Computed values

1. Ir2CuZn5 (space group I4/mmm, no. 139): r2SCAN meta-GGA enthalpy of formation -0.23 eV per atom
2. chalcopyrite MgSiP2: HSEsol enthalpy of formation -0.49 eV per atom
3. CuGaO3 (space group Pna21): r2SCAN meta-GGA enthalpy of formation -1.26 eV per atom
4. Pb4SSe2Te (space group P4/mmm, no. 123): DFT-LDA (remark: doubtful: it includes the strain energy of another functional's geometry) enthalpy of formation -0.45 eV per atom
5. Ti2N2O (space group P-3m1, no. 164): r2SCAN meta-GGA enthalpy of formation -1.95 eV per atom
6. Hf14Al28C35O (space group R3), no spin: r2SCAN meta-GGA enthalpy of formation -0.53 eV per atom
7. K3AsS3 (space group P213, no. 198): r²SCAN+rVV10 enthalpy of formation -1.13 eV per atom
8. EuIn2Sn (space group P4/mmm, no. 123): r2SCAN meta-GGA enthalpy of formation -0.50 eV per atom
9. AgAlSe2 (space group Pna21): HSE06 hybrid DFT enthalpy of formation -0.77 eV per atom
10. LiCu2F6 (space group P321, no. 150): LAK (remark: doubtful: it includes the strain energy of another functional's geometry) enthalpy of formation -2.24 eV per atom
11. MgZn3O4 (space group P-4m2, no. 115): HSE06 hybrid DFT enthalpy of formation -1.82 eV per atom
12. MnAu (space group P4/mmm, no. 123): r2SCAN meta-GGA enthalpy of formation -0.34 eV per atom